Q: What does GGA-PBEsol give for Ba2H2AtCl (space group P4mm) (remark: doubtful: the cell and its end members may not have kept one structure)?
A: The mixing energy relative to BaHAt and BaHCl in the P4/nmm structure is 30.33 meV atom⁻¹.